| crystal | space group | case | functional | remark | surface energy per unit area [J/m2] |
|---|---|---|---|---|---|
| Yb3Pd2Ga9 | Immm | (001) face, Yb termination above 2 Ga | r2SCAN meta-GGA | - | 1.13 |
| Li2AgBi | Pnma | (201) face | r²SCAN+D4 | - | 0.54 |
| TaIrSi | Pnma | (110) face, 9.7 Å thin film | DFT-LDA | doubtful: it includes the strain energy of another functional's geometry | 3.12 |
| GaSi3Se | P-3m1 | (10-10) face | r²SCAN+rVV10 | - | 1.30 |